Computed values

compound & space group & method & density of states at the Fermi level [per eV per atom] \\
\hline
Cu2Au4Ga & I4/mmm & DFT (r2SCAN) & 0.31 \\
Zn$_{4}$In$_{2}$Ga$_{5}$ & P$\bar{1}$, #2 & DFT (r2SCAN) & 0.32 \\
MgAu$_{2}$In & Fm$\bar{3}$m, #225 & DFT (r2SCAN) & 0.25 \\
HfMo$_{2}$Mn$_{9}$ & Cm, #8 & DFT (r2SCAN) & 0.70 \\
YScZnAl & F$\bar{4}$3m, #216 & DFT (r2SCAN) & 0.58 \\
La$_{3}$Au$_{2}$In$_{9}$ & Immm, #71 & DFT (r2SCAN) & 0.34 \\
BaMgZn2Ga & Imm2 & DFT (r2SCAN) & 0.53 \\
CaYNiO$_{4}$ & I4mm, #107 & r²SCAN+U & 0.12 \\